Computed values

HSE06 run on BeHgGeSe4 (I-4) finished: unit-cell volume = 339.9 Å³, number of atoms in the cell = 14
PET-OMat-S (machine-learned potential) run on AgSi2As3 (Cc) finished: unit cell volume = 553.3 Å³, number of formula units Z = 4
PBE0 run on RbF2 (rubidium fluoride) (I4/mmm) finished: unit cell volume (Z = 4) = 269.4 Å³
r2SCAN run on Pt3Bi2S2 (platinum bismuth sulfide) (I213) finished: volume of the unit cell = 613.2 Å³, number of atoms in the cell = 28, volume per atom = 21.90 Å³
AM05 run on Gd2S3-type Sc2O3 finished: volume of the conventional unit cell = 204.4 Å³, number of formula units Z = 4
PET-OMat-S (machine-learned potential) run on Zn2SSe (I41/amd) finished: unit cell volume (16 atoms) = 288.1 Å³, volume per atom = 18.01 Å³
PBE run on W-Ag compound W3Ag (Cmmm) finished: unit cell volume = 131.6 Å³, number of atoms in the cell = 8, volume per atom = 16.45 Å³
PBE run on GdCrAlB6 (gadolinium chromium aluminum boride) (Imm2) finished: unit cell volume (Z = 2) = 171.7 Å³